{"formula": "Ag3 Co1 Fe2 O6", "sg": "C2/m, No. 12", "xc": "PBE+U", "volume of the conventional unit cell [Å³]": 294.2, "number of atoms in the cell": 24}
{"formula": "Ga5Al3N6As2", "sg": "P3m1", "xc": "HSEsol", "volume of the conventional unit cell (16 atoms) [Å³]": 210.7}
{"formula": "Ga2 Se1 Te1", "sg": "R3m, No. 160", "xc": "r2SCAN+rVV10", "volume of the conventional unit cell (hexagonal axes) [Å³]": 330.5, "number of formula units Z": 3, "volume per atom [Å³]": 27.54}
{"formula": "L12 NbRu3", "sg": "Pm-3m, No. 221", "xc": "SCAN", "volume of the conventional unit cell [Å³]": 57.48, "number of atoms in the cell": 4}
{"formula": "Be1 Ir2 Tb2", "sg": "C2/c, No. 15", "xc": "r²SCAN", "volume of the conventional unit cell (Z = 4) [Å³]": 379.2, "volume per atom [Å³]": 18.96}
{"formula": "MgHg4Se2Te3", "sg": "I-4m2", "xc": "MS-B86bl", "volume of the conventional unit cell (20 atoms) [Å³]": 649.3}
{"formula": "C1 Si3", "sg": "P3m1, No. 156", "xc": "PET-MAD-S 1.6 (machine-learned potential)", "volume of the conventional unit cell (8 atoms) [Å³]": 116.5}
{"formula": "BaCaH4", "sg": "P-1", "xc": "r²SCAN", "volume of the conventional unit cell [Å³]": 182.2, "number of atoms in the cell": 12}
{"formula": "Ge2 N4 Si1", "sg": "Imma, No. 74", "xc": "GGA-PBEsol", "volume of the conventional unit cell [Å³]": 262.4, "number of atoms in the cell": 28}
{"formula": "B2 Ca1 H8", "sg": "C222, No. 21", "xc": "r²SCAN", "volume of the conventional unit cell [Å³]": 175.1, "number of atoms in the cell": 22}
{"formula": "α-Sn", "xc": "GFN1-xTB (tight binding)", "volume of the conventional unit cell [Å³]": 275.5, "number of atoms in the cell": 8}
{"formula": "pyrite-type PbO2", "xc": "GGA-PBEsol", "volume of the conventional unit cell [Å³]": 155.4, "number of atoms in the cell": 12}